Calculated properties

formula, space group, system, theory, remark, Seebeck coefficient at 300 K (doping 1e+18 per cm³) [μV/K], Seebeck coefficient at 300 K (doping 1e+19 per cm³) [μV/K], Seebeck coefficient at 300 K (doping 1e+20 per cm³) [μV/K], Seebeck coefficient at 300 K (doping 1e+21 per cm³) [μV/K]
rhombohedral Cu3NbSe3S, R3m, n-type conduction, r2SCAN with spin–orbit coupling, -, -612, -415, -223, -74
monoclinic lithium titanium oxide (Li2Ti6O13), C2/m, hole-type charge carriers, HSE06 with spin–orbit coupling, "The holes are so heavy that they may hop rather than move in bands, which the calculation assumes", 772, 574, 375, 178